RbK₂SbCl₆ (No. 146); r²SCAN+rVV10 shifted to the HSE06 gap; onset of direct absorption at 1 per μm: 4.53 eV; calculated onset above band gap: 0.00 eV; onset of direct absorption at 10 per μm: 4.58 eV; direct absorption at 589 nm: 0.00 per μm; efficiency of an ideal solar cell 0.5 μm thick by direct absorption: 0.0 %
C₃H₉B₃Cl₉N₃Si₃ (No. 161); r²SCAN+rVV10 shifted to the HSE06 gap; onset of direct absorption at 1 per μm: 6.55 eV; calculated onset above band gap: 0.23 eV; onset of direct absorption at 10 per μm: 6.61 eV; direct absorption at 589 nm: 0.00 per μm; efficiency of an ideal solar cell 0.5 μm thick by direct absorption: 0.0 %